Computed values

1. Cs3Cd2SnF9 (P-3m1): DFT (r2SCAN) nearest-neighbour Cd–F distance 2.23 Å, nearest-neighbour Sn–F distance 2.36 Å, nearest-neighbour Cs–F distance 3.20 Å